Computed values

| crystal | space group | theory | result |
|---|---|---|---|
| monoclinic Y6SiTe5 | C2/m | r2SCAN+rVV10 | interband imaginary permittivity ε″ at 3 eV 5.6; interband imaginary permittivity ε″ at 5 eV 8.9 |
| tetragonal Al2Ru2Mg | P4/mbm | r2SCAN meta-GGA | interband imaginary permittivity ε″ at 0.5 eV 34; interband imaginary permittivity ε″ at 0.75 eV 68; interband imaginary permittivity ε″ at 1 eV 33; interband imaginary permittivity ε″ at 1.25 eV 22; interband imaginary permittivity ε″ at 1.5 eV 19; interband imaginary permittivity ε″ at 2 eV 14 |
| orthorhombic Sc3PSe2 | Immm | r2SCAN meta-GGA | interband imaginary permittivity ε″ at 3 eV 5.3; interband imaginary permittivity ε″ at 5 eV 7.6 |
| Cu2PdSi | I-4m2 | r2SCAN meta-GGA | interband imaginary permittivity ε″ at 0.5 eV 56; interband imaginary permittivity ε″ at 0.75 eV 26; interband imaginary permittivity ε″ at 1 eV 17; interband imaginary permittivity ε″ at 1.25 eV 11; interband imaginary permittivity ε″ at 1.5 eV 7.1; interband imaginary permittivity ε″ at 2 eV 9.9 |
| tetragonal In4RuMg | I4/mcm | r2SCAN meta-GGA | interband imaginary permittivity ε″ at 3 eV 22; interband imaginary permittivity ε″ at 5 eV 6.6 |
| rhombohedral Cu3Ni | R-3m | r2SCAN meta-GGA | interband imaginary permittivity ε″ at 3 eV 8.7; interband imaginary permittivity ε″ at 5 eV 5.4 |
| tetragonal Ir3MnZr4 | I4/mmm | r2SCAN meta-GGA | interband imaginary permittivity ε″ at 3 eV 11; interband imaginary permittivity ε″ at 5 eV 13 |
| tetragonal Sn4Cu4Zr3 | I-42m | r2SCAN meta-GGA | interband imaginary permittivity ε″ at 3 eV 14; interband imaginary permittivity ε″ at 5 eV 11 |
| tetragonal Cu5S4 | I-42m | r2SCAN meta-GGA | interband imaginary permittivity ε″ at 3 eV 2.4; interband imaginary permittivity ε″ at 5 eV 4.5 |
| tetragonal Ga10AgLa2 | I4/mmm | r2SCAN meta-GGA | interband imaginary permittivity ε″ at 0.5 eV 86; interband imaginary permittivity ε″ at 0.75 eV 45; interband imaginary permittivity ε″ at 1 eV 39; interband imaginary permittivity ε″ at 1.25 eV 39; interband imaginary permittivity ε″ at 1.5 eV 34; interband imaginary permittivity ε″ at 2 eV 29 |
| orthorhombic Pd2CoSe4 | Imma | r2SCAN meta-GGA | interband imaginary permittivity ε″ at 0.5 eV 32; interband imaginary permittivity ε″ at 0.75 eV 39; interband imaginary permittivity ε″ at 1 eV 27; interband imaginary permittivity ε″ at 1.25 eV 26; interband imaginary permittivity ε″ at 1.5 eV 23; interband imaginary permittivity ε″ at 2 eV 19 |
| orthorhombic Au2MgSr | Pnma | r2SCAN meta-GGA | interband imaginary permittivity ε″ at 3 eV 6.3; interband imaginary permittivity ε″ at 5 eV 3.8 |
| monoclinic Pt2Pd5La5 | C2/m | r2SCAN meta-GGA | interband imaginary permittivity ε″ at 3 eV 14; interband imaginary permittivity ε″ at 5 eV 8.0 |
| orthorhombic Pd4ZrHf2Si4 | Immm | r2SCAN meta-GGA | interband imaginary permittivity ε″ at 0.5 eV 66; interband imaginary permittivity ε″ at 0.75 eV 33; interband imaginary permittivity ε″ at 1 eV 28; interband imaginary permittivity ε″ at 1.25 eV 27; interband imaginary permittivity ε″ at 1.5 eV 26; interband imaginary permittivity ε″ at 2 eV 19 |
| tetragonal Rh5MoSc2B2 | P4/mbm | r2SCAN meta-GGA | interband imaginary permittivity ε″ at 3 eV 23; interband imaginary permittivity ε″ at 5 eV 12 |
| orthorhombic Au2Rh2Sr3Ge4 | Immm | r2SCAN meta-GGA | interband imaginary permittivity ε″ at 3 eV 8.8; interband imaginary permittivity ε″ at 5 eV 8.0 |
| rhombohedral Ga2In2Zn | R-3m | r2SCAN meta-GGA | interband imaginary permittivity ε″ at 0.5 eV 147; interband imaginary permittivity ε″ at 0.75 eV 103; interband imaginary permittivity ε″ at 1 eV 66; interband imaginary permittivity ε″ at 1.25 eV 56; interband imaginary permittivity ε″ at 1.5 eV 37; interband imaginary permittivity ε″ at 2 eV 16 |
| monoclinic Sn2ZnAu8 | C2/m | r2SCAN meta-GGA | interband imaginary permittivity ε″ at 3 eV 8.0; interband imaginary permittivity ε″ at 5 eV 4.8 |
| RhZn13 | C2/m | r2SCAN meta-GGA | interband imaginary permittivity ε″ at 3 eV 20; interband imaginary permittivity ε″ at 5 eV 4.7 |
| monoclinic Ti3HfSi4 | Pm | r2SCAN meta-GGA | interband imaginary permittivity ε″ at 0.5 eV 72; interband imaginary permittivity ε″ at 0.75 eV 47; interband imaginary permittivity ε″ at 1 eV 39; interband imaginary permittivity ε″ at 1.25 eV 31; interband imaginary permittivity ε″ at 1.5 eV 26; interband imaginary permittivity ε″ at 2 eV 18 |
| hexagonal Ir3Co | P-6m2 | r2SCAN meta-GGA | interband imaginary permittivity ε″ at 3 eV 22; interband imaginary permittivity ε″ at 5 eV 7.7 |
| tetragonal YLa2P2 | P4/mbm | r2SCAN+rVV10 | interband imaginary permittivity ε″ at 3 eV 13; interband imaginary permittivity ε″ at 5 eV 8.2 |
| trigonal Au4Mg2Sr2Ba3 | P-3m1 | r2SCAN+rVV10 | interband imaginary permittivity ε″ at 0.5 eV 63; interband imaginary permittivity ε″ at 0.75 eV 48; interband imaginary permittivity ε″ at 1 eV 32; interband imaginary permittivity ε″ at 1.25 eV 25; interband imaginary permittivity ε″ at 1.5 eV 20; interband imaginary permittivity ε″ at 2 eV 8.5 |
| orthorhombic ZnNi2P | Pnma | r2SCAN meta-GGA | interband imaginary permittivity ε″ at 0.5 eV 63; interband imaginary permittivity ε″ at 0.75 eV 41; interband imaginary permittivity ε″ at 1 eV 30; interband imaginary permittivity ε″ at 1.25 eV 24; interband imaginary permittivity ε″ at 1.5 eV 19; interband imaginary permittivity ε″ at 2 eV 17 |
| orthorhombic ZrHf4Mg2 | Cmmm | r2SCAN meta-GGA | interband imaginary permittivity ε″ at 0.5 eV 85; interband imaginary permittivity ε″ at 0.75 eV 55; interband imaginary permittivity ε″ at 1 eV 49; interband imaginary permittivity ε″ at 1.25 eV 42; interband imaginary permittivity ε″ at 1.5 eV 33; interband imaginary permittivity ε″ at 2 eV 19 |
| hexagonal Y2SrSi6 | P6/mmm | r2SCAN meta-GGA | interband imaginary permittivity ε″ at 3 eV 6.9; interband imaginary permittivity ε″ at 5 eV 8.7 |
| tetragonal GaNi6Zr | P4/mmm | r2SCAN meta-GGA | interband imaginary permittivity ε″ at 0.5 eV 25; interband imaginary permittivity ε″ at 0.75 eV 36; interband imaginary permittivity ε″ at 1 eV 44; interband imaginary permittivity ε″ at 1.25 eV 49; interband imaginary permittivity ε″ at 1.5 eV 46; interband imaginary permittivity ε″ at 2 eV 33 |
| tetragonal Pd3Co | I4/mmm | r2SCAN meta-GGA | interband imaginary permittivity ε″ at 3 eV 11; interband imaginary permittivity ε″ at 5 eV 5.0 |
| NbPt4 | Imma | r2SCAN meta-GGA | interband imaginary permittivity ε″ at 0.5 eV 61; interband imaginary permittivity ε″ at 0.75 eV 62; interband imaginary permittivity ε″ at 1 eV 45; interband imaginary permittivity ε″ at 1.25 eV 37; interband imaginary permittivity ε″ at 1.5 eV 38; interband imaginary permittivity ε″ at 2 eV 40 |
| TlSe-type GaInSe2 | I4/mcm | r2SCAN+rVV10 | interband imaginary permittivity ε″ at 3 eV 12; interband imaginary permittivity ε″ at 5 eV 11 |
| RhP3 | Im-3 | r2SCAN meta-GGA | interband imaginary permittivity ε″ at 0.5 eV 0.31; interband imaginary permittivity ε″ at 0.75 eV 0.12; interband imaginary permittivity ε″ at 1 eV 0.36; interband imaginary permittivity ε″ at 1.25 eV 0.81; interband imaginary permittivity ε″ at 1.5 eV 1.4; interband imaginary permittivity ε″ at 2 eV 3.6 |
| Ti3TcZn2 | P4/mmm | r2SCAN meta-GGA | interband imaginary permittivity ε″ at 3 eV 20; interband imaginary permittivity ε″ at 5 eV 8.1 |